compound	space group	method	remark	result
trigonal TlLu(SO₄)₂	No. 147	r2SCAN+rVV10	-	magnetic moment per formula unit 0.00 μB
L21 Ni₂VGa	-	LDA	-	magnetic moment 0.00 μB/formula unit
rhombohedral Zr₂PtAl₃	No. 166	r2SCAN	-	M_tot 0.00 μB per formula unit
triclinic NiAl₄GeO₉	No. 2	r2SCAN+U	-	total magnetic moment 0.00 μB/formula unit
tetragonal CrZn₃	No. 139	HISS	other calculations of this phase find no net moment	magnetic moment 4.09 μB per formula unit
tetragonal SrCr₂C₂	No. 139	SCAN	another spin order may be lower	magnetic moment 3.99 μB/formula unit
AlSi3C3N	Pmn21	HSE06	-	net magnetic moment per f.u. 0.00 μ_B
orthorhombic Fe₂Co₃Ni₃	No. 47	PBE	another spin order may be lower	magnetic moment 11.81 μB per formula unit
Ba2InPb	Amm2	r2SCAN+rVV10	the magnetic order is undecided	net magnetic moment per f.u. 0.49 μ_B
tetragonal MnAlSi	No. 99	PBE	-	net magnetic moment per f.u. 0.0 μ_B
Ba3Al2UO8	P-3m1	r2SCAN+U	-	total magnetic moment 2.00 μB/formula unit
Ni3Cu2Pt	C2/m	HSE06	another spin order may be lower	magnetic moment 2.95 μB/formula unit